{"compound": "Ag2CuAl3", "space_group": "No. 65", "method": "r²SCAN", "unit cell volume (12 atoms) [Å³]": 184.3}
{"compound": "AgCu8", "space_group": "No. 162", "method": "PET-OMat-S (machine-learned potential)", "unit cell volume [Å³]": 112.5, "number of formula units Z": 1}
{"compound": "Fe7PtMnNi5", "space_group": "No. 99", "method": "GGA-PBEsol", "remark": "doubtful", "conventional cell volume [Å³]": 156.2, "number of atoms in the cell": 14}
{"compound": "Fe8CoNi3", "space_group": "No. 164", "method": "SevenNet-0 (machine-learned potential)", "volume of the conventional unit cell (Z = 1) [Å³]": 124.7}